Calculated properties

Y$_{2}$NpO$_{6}$ (space group P4$_{2}$/mnm, #136) by r²SCAN shifted to the HSE06 gap => refractive index at long wavelengths 2.03, electronic permittivity 4.13, refractive index at 589 nm 2.08, birefringence at long wavelengths 0.103, birefringence at 589 nm 0.108, Abbe number 27
YbAtF (space group P4/nmm, #129) by r²SCAN+rVV10 shifted to the HSE06 gap => refractive index at long wavelengths 2.06, electronic permittivity 4.25, refractive index at 589 nm 2.14, birefringence at long wavelengths 0.111, birefringence at 589 nm 0.128, onset of direct absorption at 1 per μm 3.25 eV
YScO$_{2}$(O$_{2}$) (space group Cm, #8) by r²SCAN shifted to the HSE06 gap => refractive index at long wavelengths 1.96, electronic permittivity 3.83, refractive index at 589 nm 1.99, birefringence at long wavelengths 0.157, birefringence at 589 nm 0.167, Abbe number 44
Ho$_{2}$SiI$_{2}$ (space group R$\bar{3}$m, #166) by r²SCAN+rVV10 shifted to the HSE06 gap => refractive index at long wavelengths 3.58, electronic permittivity 12.8, refractive index at 589 nm 2.22, birefringence at long wavelengths 1.097, birefringence at 589 nm 1.452, onset of direct absorption at 1 per μm 0.83 eV
Ba$_{2}$Br$_{3}$Cl (space group Pn$\bar{3}$m, #224) by r²SCAN+rVV10 shifted to the HSE06 gap => refractive index at long wavelengths 1.77, electronic permittivity 3.13, refractive index at 589 nm 1.80, Abbe number 37, onset of direct absorption at 1 per μm 6.23 eV, calculated onset above band gap 0.25 eV
Ba$_{2}$SrUO$_{6}$ (space group Fm$\bar{3}$m, #225) by r²SCAN shifted to the HSE06 gap + SOC => refractive index at long wavelengths 1.91, electronic permittivity 3.65, refractive index at 589 nm 1.95, Abbe number 38, onset of direct absorption at 1 per μm 4.61 eV, calculated onset above band gap 0.72 eV
Tl$_{2}$NdTbSe$_{4}$ (space group P2/m, #10) by r²SCAN+rVV10 shifted to the HSE06 gap => refractive index at long wavelengths 2.74, electronic permittivity 7.48, refractive index at 589 nm 3.00, birefringence at long wavelengths 0.063, birefringence at 589 nm 0.081, onset of direct absorption at 1 per μm 2.69 eV
SrBi$_{2}$Se$_{4}$ (space group R$\bar{3}$m, #166) by r²SCAN shifted to the HSE06 gap + SOC => refractive index at long wavelengths 3.56, electronic permittivity 12.7, refractive index at 589 nm 3.96, birefringence at long wavelengths 0.417, birefringence at 589 nm 0.147, onset of direct absorption at 1 per μm 0.70 eV
C$_{6}$H$_{15}$NO$_{4}$ (space group P$\bar{3}$, #147) by r²SCAN+rVV10 shifted to the HSE06 gap => refractive index at long wavelengths 1.58, electronic permittivity 2.51, refractive index at 589 nm 1.60, birefringence at long wavelengths 0.008, birefringence at 589 nm 0.008, Abbe number 79
RaSr$_{3}$Cl$_{8}$ (space group I4/mmm, #139) by r²SCAN+rVV10 shifted to the HSE06 gap => refractive index at long wavelengths 1.70, electronic permittivity 2.89, refractive index at 589 nm 1.72, birefringence at long wavelengths 0.000, birefringence at 589 nm 0.000, Abbe number 49
Ba$_{3}$Cu$_{3}$Sc$_{4}$O$_{12}$ (space group I4/mcm, #140) by r²SCAN shifted to the HSE06 gap => refractive index at long wavelengths 2.03, electronic permittivity 4.13, refractive index at 589 nm 2.09, birefringence at long wavelengths 0.007, birefringence at 589 nm 0.004, Abbe number 24
LiEuSiO$_{4}$ (space group P2$_{1}$/c, #14) by r²SCAN shifted to the HSE06 gap => refractive index at long wavelengths 1.72, electronic permittivity 2.96, refractive index at 589 nm 1.75, birefringence at long wavelengths 0.055, birefringence at 589 nm 0.066, Abbe number 28
TlBi(CO3)2 (space group C2/c) by r²SCAN shifted to the HSE06 gap => refractive index at long wavelengths 1.90, electronic permittivity 3.61, refractive index at 589 nm 1.94, birefringence at long wavelengths 0.147, birefringence at 589 nm 0.160, Abbe number 32
MgPoO$_{3}$ (space group Pnma, #62) by r²SCAN shifted to the HSE06 gap => refractive index at long wavelengths 2.28, electronic permittivity 5.21, refractive index at 589 nm 2.37, birefringence at long wavelengths 0.086, birefringence at 589 nm 0.098, Abbe number 21
BiNiUO6 (space group P-3) by r²SCAN+U shifted to the HSE06 gap => refractive index at long wavelengths 2.51, electronic permittivity 6.29, refractive index at 589 nm 2.67, birefringence at long wavelengths 0.038, birefringence at 589 nm 0.835, onset of direct absorption at 1 per μm 1.77 eV
Ca2Zn2As3 (space group C2/m) by r²SCAN shifted to the HSE06 gap => refractive index at long wavelengths 3.30, electronic permittivity 10.9, refractive index at 589 nm 3.76, birefringence at long wavelengths 0.220, birefringence at 589 nm 0.526, onset of direct absorption at 1 per μm 1.37 eV
BaCaPb$_{2}$Cl$_{8}$ (space group Pmmm, #47) by r²SCAN+rVV10 shifted to the HSE06 gap => refractive index at long wavelengths 1.93, electronic permittivity 3.71, refractive index at 589 nm 1.98, birefringence at long wavelengths 0.006, birefringence at 589 nm 0.007, Abbe number 26
MgFe2O(PO4)2 (space group Pnma) by r²SCAN+U shifted to the HSE06 gap => refractive index at long wavelengths 1.82, electronic permittivity 3.33, refractive index at 589 nm 1.88, birefringence at long wavelengths 0.058, birefringence at 589 nm 0.065, Abbe number 18
Na$_{2}$CuMgF$_{6}$ (space group P2$_{1}$/c, #14) by r²SCAN shifted to the HSE06 gap => refractive index at long wavelengths 1.39, electronic permittivity 1.93, refractive index at 589 nm 1.40, birefringence at long wavelengths 0.022, birefringence at 589 nm 0.023, Abbe number 97
C$_{12}$H$_{10}$N$_{4}$ (space group P2$_{1}$/c, #14) by r²SCAN+rVV10 shifted to the HSE06 gap => refractive index at long wavelengths 1.90, electronic permittivity 3.59, refractive index at 589 nm 1.99, birefringence at long wavelengths 0.608, birefringence at 589 nm 0.747, Abbe number 11
Fe$_{3}$Al$_{2}$Si$_{3}$ (space group P$\bar{1}$, #2) by r²SCAN shifted to the HSE06 gap => refractive index at long wavelengths 4.30, electronic permittivity 18.5, refractive index at 589 nm 4.92, birefringence at long wavelengths 0.239, birefringence at 589 nm 1.468, onset of direct absorption at 1 per μm 1.21 eV
K2PdO2 (space group Immm) by r²SCAN shifted to the HSE06 gap => refractive index at long wavelengths 1.97, electronic permittivity 3.89, refractive index at 589 nm 2.03, birefringence at long wavelengths 0.278, birefringence at 589 nm 0.322, Abbe number 23
LiAlSi2O6 (space group P21/c) by r²SCAN shifted to the HSE06 gap => refractive index at long wavelengths 1.63, electronic permittivity 2.67, refractive index at 589 nm 1.64, birefringence at long wavelengths 0.009, birefringence at 589 nm 0.010, Abbe number 88 [lab value: LiAlSi2O6 (spodumene (kunzite), C2/c): size of the birefringence = 0.015 (single crystal, at 589 nm); LiAlSi2O6 (spodumene, C2/c): refractive index = 1.66 (at 589 nm)]
Ba$_{2}$TiSnO$_{6}$ (space group Fm$\bar{3}$m, #225) by r²SCAN shifted to the HSE06 gap => refractive index at long wavelengths 2.11, electronic permittivity 4.47, refractive index at 589 nm 2.17, Abbe number 27, onset of direct absorption at 1 per μm 4.59 eV, calculated onset above band gap 0.11 eV
Rb$_{2}$ICl (space group R$\bar{3}$m, #166) by r²SCAN+rVV10 shifted to the HSE06 gap => refractive index at long wavelengths 1.64, electronic permittivity 2.70, refractive index at 589 nm 1.67, birefringence at long wavelengths 0.008, birefringence at 589 nm 0.009, Abbe number 33
RbCuMgF$_{6}$ (space group Imma, #74) by r²SCAN shifted to the HSE06 gap => refractive index at long wavelengths 1.55, electronic permittivity 2.42, refractive index at 589 nm 1.60, birefringence at long wavelengths 0.055, birefringence at 589 nm 0.077, Abbe number 16
Cs4USe5 (space group I4) by r²SCAN shifted to the HSE06 gap + SOC => refractive index at long wavelengths 2.17, electronic permittivity 4.69, refractive index at 589 nm 2.44, birefringence at long wavelengths 0.141, birefringence at 589 nm 0.010, onset of direct absorption at 1 per μm 1.70 eV
C12H11CdN5O6 (space group P-1) by r²SCAN+rVV10 shifted to the HSE06 gap => refractive index at long wavelengths 1.72, electronic permittivity 2.97, refractive index at 589 nm 1.76, birefringence at long wavelengths 0.244, birefringence at 589 nm 0.272, Abbe number 30
RbMgCd3Sb3 (space group Pmm2) by r²SCAN+rVV10 shifted to the HSE06 gap => refractive index at long wavelengths 3.48, electronic permittivity 12.1, refractive index at 589 nm 4.52, birefringence at long wavelengths 0.133, birefringence at 589 nm 0.192, onset of direct absorption at 1 per μm 1.37 eV
C$_{10}$H$_{12}$N$_{2}$O$_{11}$S$_{2}$U (space group P$\bar{1}$, #2) by r²SCAN+rVV10 shifted to the HSE06 gap => refractive index at long wavelengths 1.71, electronic permittivity 2.94, refractive index at 589 nm 1.75, birefringence at long wavelengths 0.190, birefringence at 589 nm 0.218, Abbe number 30
Tl$_{2}$YScTe$_{4}$ (space group P2/m, #10) by r²SCAN+rVV10 shifted to the HSE06 gap => refractive index at long wavelengths 3.10, electronic permittivity 9.61, refractive index at 589 nm 3.77, birefringence at long wavelengths 0.104, birefringence at 589 nm 0.087, onset of direct absorption at 1 per μm 1.85 eV
Pb3In2Br8 (space group C2/m) by r²SCAN shifted to the HSE06 gap + SOC => refractive index at long wavelengths 2.22, electronic permittivity 4.94, refractive index at 589 nm 2.43, birefringence at long wavelengths 0.086, birefringence at 589 nm 0.169, onset of direct absorption at 1 per μm 2.47 eV